DFT results

* MgZnTe2 (P-4m2): PET-OMat-S+D3(BJ) (machine-learned potential) mean lattice thermal conductivity at 300 K 9.941 W/(m K), lattice thermal conductivity across the c axis at 300 K 10.68 W/(m K), lattice thermal conductivity along the c axis at 300 K 8.462 W/(m K), mean lattice thermal conductivity at 300 K with a single isotope of each element 10.28 W/(m K)
* Y3Ru2Zn9 (Immm): r2SCAN meta-GGA colour CIELAB (L*) 83, colour CIELAB (a*) 1, colour CIELAB (b*) 9, colour CIELAB (C*) 9
* Pb(001) on Al2O3(01−12) (corundum type): r2SCAN+rVV10 with HSE06 band edges electron barrier 3.99 eV
* Y6C2OS3 (C2/m): r2SCAN meta-GGA unscreened plasma energy of free electrons 4.13 eV, least unscreened plasma energy over polarisations 3.87 eV, lowest plasmon 13.65 eV, sunlight absorbed by an opaque piece 60 %, daylight through a 10 nm film 63 %, width of hyperbolic range 0.00 eV
* Hf4FeRh3 (P4/mmm): r2SCAN meta-GGA (remark: metallic, and in good metals electrons carry most of the heat) bulk over shear modulus 3.33, longitudinal sound speed 4.27 km/s, transverse sound speed 1.98 km/s, mean sound speed 2.23 km/s, Debye temperature 259 K, minimum lattice thermal conductivity 0.70 W/(m K)
* β-gallium oxide, zirconium–tin complex (Zr(Ga)–Sn(Ga)): PBE0 (remark: at or just beyond a band edge in HSE06) transition level above valence band (+2/0) 4.68 eV, transition level below conduction band (+2/0) 0.22 eV
* Cu6ZnO8 (Fm-3m): r2SCAN meta-GGA magnetic moment 0.13 μB per atom
* TiTaCu2Si4 (P4mm): r2SCAN meta-GGA colour CIELAB (L*) 78, colour CIELAB (a*) 4, colour CIELAB (b*) 2, colour CIELAB (C*) 5
* AgHgSI (Pmma): r2SCAN+rVV10 (remark: without LO-TO splitting) highest zone-center phonon 334 cm⁻¹
* La2MnTaO6 (P21/c), neutral oxygen vacancy defect: r2SCAN meta-GGA change of the net moment by a vacancy 0.00 μB
* BaSi2-type barium digermanide, temperature: 300, doping: 20: r2SCAN meta-GGA complexity factor with 10²⁰ electrons per cm³ at 300 K 3.2, ratio of the best axis's peak power factor with electrons at 300 K to the worst axis's at that doping 3.4, complexity factor with 10²⁰ holes per cm³ at 300 K 1.5, ratio of the best axis's peak power factor with holes at 300 K to the worst axis's at that doping 3.3
* Y6As2PSe3 (C2/m): r2SCAN meta-GGA bulk modulus 82 GPa
* YAl2N3 (Cmc21): r2SCAN meta-GGA bulk modulus 176 GPa
* Sc2VC2 (C2/c): N12 formation energy -0.46 eV per atom
* VMnSe5 (P21/m): rVV10 magnetic moment 0.56 μB per atom
* γ′-trinickel aluminide, iron replacing aluminum, 12.5% Fe: PBEsol+DMFT largest lasting moment of a d shell in the paramagnet 2.609 μB, largest instantaneous moment of a d shell 2.827 μB
* Nb2Ir2GaBi (I-42d): r2SCAN shifted to the HSE06 gap refractive index at long wavelengths 4.35, electronic permittivity 18.9, refractive index at 589 nm 6.19, birefringence at long wavelengths 0.020, birefringence at 589 nm 0.149, onset of direct absorption at 1 per μm 1.52 eV
* K2PaNp2S6 (C2/m): r2SCAN+rVV10 mean Bader basin volume (K) 22.0 Å³, mean Bader basin volume (Pa) 20.4 Å³, mean Bader basin volume (Np) 21.2 Å³, mean Bader basin volume (S) 34.2 Å³
* Sr7CaAs4 (R3m): HISS density of states within about 0.4 eV of the Fermi level 0.419 states/eV per atom
* BaCuSb (P63/mmc): r2SCAN + spin-orbit coupling (remark: The undoped crystal's own electrons and holes change the coefficient by 10 μV/K or more up to 10²⁰ per cm³ at 300 K, up to 10²⁰ at 600 K and up to 10²⁰ at 900 K, and the second set's often at heavier doping and lower temperature too. Those values, of which some even have their sign reversed, hang on the overlap, and on giving electrons and holes the same relaxation time. r2SCAN can close a real gap. HSE06 gives these bands no gap) undoped Seebeck coefficient with scattering by density of states (300 K) 56 μV/K, undoped Seebeck coefficient with scattering by density of states (600 K) 66 μV/K, undoped Seebeck coefficient with scattering by density of states (900 K) 63 μV/K
* La2Cu3Zn4Ga (P-4m2): r2SCAN meta-GGA colour CIELAB (L*) 83, colour CIELAB (a*) 4, colour CIELAB (b*) 3, colour CIELAB (C*) 5
* Cu2MgSiSe2S2 (Fmm2), S on Se's site, in the growth that favours it most: r2SCAN with HSE06 band edges formation energy with Fermi level in mid gap -0.03 eV
* Ca2Pt2In (C2/c): r2SCAN meta-GGA mean Bader basin volume (Ca) 14.1 Å³, mean Bader basin volume (Pt) 29.7 Å³, mean Bader basin volume (In) 25.7 Å³
* ScSeS (P21), (100) surface, 14.7 Å film: WC (remark: doubtful: it includes the strain energy of another functional's geometry) surface energy 0.72 J/m²
* Ni5Cu (P4/mmm): PET-OMat-S (machine-learned potential) lowest optical phonon at the zone centre (negative if imaginary) 105.1 cm⁻¹
* Cs3RbCl4 (Cmmm): GGA-PBEsol elastic Debye temperature 142.3 K
* SnAt2, 2D sheet, two layers, parallel, At over At: HSE06 hybrid DFT theoretical band gap 1.92 eV
* AlV3O9 (C2/c): GW (G0W0 from r2SCAN) theoretical band gap 4.57 eV
* ZnMnCrS4 (Imma): r2SCAN meta-GGA electrons per atom (filled shells, Zn 3d) 10, band centre from the Fermi level (filled shells, Zn 3d) -7.33 eV, electrons per atom (filled shells, Mn 3d) 5.2, band centre from the Fermi level (filled shells, Mn 3d) -3.67 eV, electrons per atom (filled shells, Cr 3d) 4.7, band centre from the Fermi level (filled shells, Cr 3d) -2.82 eV
* hexagonal tungsten carbide (P-6m2), +2.4% uniaxial strain along [0001]: HSE12+SOC density of states within about 0.2 eV of the Fermi level 0.068 states/eV per atom, energy relative to the unstrained cell 18.44 meV/atom, uniaxial stress, positive in tension 23.65 GPa
* gamma-LiV2O5: r2SCAN+U shear modulus 36 GPa, Young's modulus 93 GPa
* La2Mg2In3 (Cmcm): r2SCAN meta-GGA states at the Fermi level 0.34 per eV per atom